DyNiGe (No. 62) / r2SCAN / Δ_SC (no 4f moments) 0.11 meV / λ_L (no 4f moments) 66 nm / superconducting coherence length without 4f magnetic moments 530 nm / Sommerfeld constant γ including the electron-phonon factor (1 + λ) 5.8 mJ/(K² mol of formula units) / density of states at the Fermi level for both spins 0.56 per eV per atom / ħΩ_p 3.6 eV